Computed values

Crystal & Symmetry & Functional & Result \\
\hline
InSe$_3$YZn & #63 & r2SCAN+rVV10 & c-axis hole effective mass 0.62 mₑ; effective hole mass parallel to a 0.79 mₑ; m*$_h$,b 1.2 mₑ \\
NiSi$_{64}$ & #166 & r2SCAN & hole effective mass in the ab plane 0.25 mₑ; c-axis hole effective mass 1.0 mₑ \\
MnO$_6$PdPt & #163 & r2SCAN & hole effective mass in the ab plane 4.0 mₑ; c-axis hole effective mass 3.3 mₑ \\
Ba2ScHO3 & I4mm & r2SCAN & hole effective mass in the ab plane 2.1 mₑ; c-axis hole effective mass 8.2 mₑ \\
Ca$_3$Cl$_8$In$_2$ & #12 & r2SCAN+rVV10 & hole effective mass at 9° from the normal to the bc plane 1.6 mₑ; m$_h$ at 9° to [001] 3.0 mₑ; m*$_h$,b 9.0 mₑ \\
Cl$_6$Na$_2$SrV & #146 & r2SCAN+U+rVV10 & hole effective mass in the ab plane 24 mₑ; c-axis hole effective mass 14 mₑ \\
MnICl & P21/m & r2SCAN+U+rVV10 & m*$_h$,b 0.29 mₑ; m$_h$ at 10° to [001] 4.4 mₑ; hole effective mass at 10° from the normal to the bc plane 12 mₑ \\
CdGa$_2$Se$_2$Te$_2$ & #5 & r2SCAN+rVV10 & hole effective mass at 6° from the a axis 0.17 mₑ; m*$_h$,b 0.75 mₑ; hole effective mass at 6 degrees from the direction perpendicular to the ab plane 2.8 mₑ \\
Na2CaPuSe4 & P2/m & r2SCAN+rVV10 & m$_h$* along [10$\bar{1}$] 1.8 mₑ; m$_h$* along [101] 3.0 mₑ; m*$_h$,b 17 mₑ \\
YScO3 & P63/mmc & r2SCAN & hole effective mass in the ab plane 1.7 mₑ; c-axis hole effective mass 1.1 mₑ \\
AgInMn$_2$Se$_4$ & #121 & r2SCAN+rVV10 & hole effective mass in the ab plane 3.7 mₑ; c-axis hole effective mass 2.0 mₑ \\
LaRb$_3$S$_6$Y$_2$ & #12 & r2SCAN+rVV10 & effective hole mass parallel to a 0.77 mₑ; m*$_h$,b 0.78 mₑ; out-of-plane hole effective mass (⊥ ab) 4.4 mₑ \\
C$_{18}$H$_{14}$FNO$_2$ & #2 & r2SCAN+rVV10 & effective mass of holes at 9° to the b-axis 2.1 mₑ; hole effective mass at 8° from the a axis 8.1 mₑ \\
BiCl$_8$Mn$_2$Rb & #2 & r2SCAN+U+rVV10 & hole effective mass at 26° from the normal to the bc plane 15 mₑ; effective mass of holes at 17° to the b-axis 24 mₑ; hole mass m$_h$ at 18 degrees from [1$\bar{1}$1] 50 mₑ \\
tetragonal CrF$_3$Rb perovskite & - & r2SCAN+U & hole effective mass in the ab plane 4.8 mₑ; c-axis hole effective mass 26 mₑ \\
Ba$_2$MnMoO$_6$ & #166 & r2SCAN+U & hole effective mass in the ab plane 3.6 mₑ; c-axis hole effective mass 8.5 mₑ \\
oxammite ((NH$_4$)$_2$C$_2$O$_4$·H$_2$O) & - & r2SCAN+rVV10 & effective hole mass parallel to a 4.2 mₑ; m*$_h$,b 9.2 mₑ; c-axis hole effective mass 13 mₑ \\
C$_{12}$H$_{11}$N$_3$ & #4 & r2SCAN+rVV10 & hole effective mass at 6° from the normal to the bc plane 6.5 mₑ; m*$_h$,b 18 mₑ \\
Cs$_2$HSb & #62 & r2SCAN+rVV10 & c-axis hole effective mass 1.4 mₑ; effective hole mass parallel to a 1.5 mₑ \\
O$_3$PdRa$_2$ & #71 & r2SCAN & m*$_h$,b 1.1 mₑ; effective hole mass parallel to a 1.3 mₑ \\
F$_{13}$K$_5$Pb$_2$ & #12 & r2SCAN & m*$_h$,b 7.1 mₑ \\
As$_2$FeO$_7$Rb & #2 & r2SCAN+U & hole mass m$_h$ at 6 degrees from [1$\bar{1}$0] 4.8 mₑ; hole mass m$_h$ at 20 degrees from [110] 18 mₑ; m$_h$ at 4° to [001] 35 mₑ \\
Cl$_6$CsIn$_2$La & #146 & r2SCAN+rVV10 & hole effective mass in the ab plane 3.7 mₑ; c-axis hole effective mass 42 mₑ \\
Br$_6$Li$_2$W & #148 & r2SCAN+U+rVV10 & hole effective mass in the ab plane 1.7 mₑ; c-axis hole effective mass 3.4 mₑ \\
NbO$_4$RbSr & #11 & r2SCAN & m*$_h$,b 1.6 mₑ \\
NiSnTeO6 & P-31c & r2SCAN+U & hole effective mass in the ab plane 3.5 mₑ; c-axis hole effective mass 13 mₑ \\
Na2NpPuN4 & P2/m & r2SCAN & m*$_h$,b 2.3 mₑ; m$_h$ at 4° to [001] 2.5 mₑ; hole effective mass at 4° from the normal to the bc plane 10 mₑ \\
B$_2$InO$_6$Y & #148 & r2SCAN & hole effective mass in the ab plane 1.5 mₑ; c-axis hole effective mass 3.5 mₑ \\
K2CoSe2 & Ibam & r2SCAN+rVV10 & c-axis hole effective mass 1.1 mₑ; effective hole mass parallel to a 16 mₑ \\
Br$_3$OSc$_2$ & #12 & r2SCAN+rVV10 & m*$_h$,b 4.0 mₑ \\
Cs2TlCd2Cl7 & I4/mmm & r2SCAN+rVV10 & hole effective mass in the ab plane 1.3 mₑ \\
Be$_2$Cl$_8$K$_2$Sr & #166 & r2SCAN & hole effective mass in the ab plane 3.5 mₑ; c-axis hole effective mass 7.0 mₑ \\